At the r²SCAN level, Ta$_2$NiRhBe$_2$ in Cmcm shows a volume of the unit cell (Z = 4) of 302.9 Å³. At the r²SCAN level, K$_3$YSi$_2$O$_7$ in P6$_3$/mmc shows a volume of the conventional unit cell (26 atoms) of 407.2 Å³. According to r2SCANh, TlBiTe$_2$ in R-3m has a volume of the conventional unit cell (hexagonal axes) of 426.7 Å³ and a number of atoms in the cell of 12. According to GFN1-xTB (tight binding), TlGa3Al2As6 in P3m1 has a volume of the conventional unit cell (12 atoms) of 297.4 Å³.